{"formula": "FePtAuCu", "sg": "No. 119", "xc": "DFT (PBEsol)", "remark": "doubtful", "MCA energy (positive for easy-axis anisotropy) [meV/atom]": -0.585, "MAE per unit volume (positive for easy-axis anisotropy) [MJ/m³]": -6.777}